PET-OMAD-S (machine-learned potential) predicts that Nb$_2$CN (R$\bar{3}$m) has a volume of the conventional unit cell (hexagonal axes, 12 atoms) of 130.0 Å³. PBEsol gives CuZnSi$_2$O$_6$ (Cm) a volume of the unit cell (20 atoms) of 194.8 Å³. PBEsol gives Sn$_3$NiFe$_2$ (Cmmm) a unit cell volume of 203.1 Å³ and a number of atoms in the cell of 12. r2SCAN gives Sr$_3$NF$_3$ (Pm$\bar{3}$m) a cell volume V of 136.2 Å³ and a number of atoms in the cell of 7. MACE-MPA-0+D3(BJ) (machine-learned potential) predicts that CsKRb2Mg4P4 (I4mm) has a cell volume of 610.0 Å³ and a number of formula units Z of 2. r2SCAN predicts that Al$_3$Ru$_4$Nb (P4/mmm) has a unit cell volume (8 atoms) of 111.3 Å³ and a volume per atom of 13.91 Å³. r2SCAN predicts that AlScZn$_4$O$_7$ (P6$_3$/mmc) has a unit cell volume (26 atoms) of 294.6 Å³. MS2 predicts that Cu$_2$Nb (I4/mmm) has a conventional cell volume of 81.08 Å³ and a number of formula units Z of 2. BLYP gives TaNi3 (P21/m) a unit cell volume of 206.4 Å³, a number of formula units Z of 4 and a volume per atom of 12.90 Å³. r2SCAN+rVV10 predicts that Cd$_2$Ca$_3$O$_5$ (Immm) has a cell volume V of 265.6 Å³ and a number of atoms in the cell of 20. r2SCAN predicts that Pt$_2$IrTi (P4/mmm) has a unit cell volume of 58.92 Å³, a number of atoms in the cell of 4 and a volume per atom of 14.73 Å³. PET-OMAD-S (machine-learned potential) gives BaCaW2O8 (I-4m2) a volume of the conventional unit cell of 411.7 Å³ and a number of atoms in the cell of 24.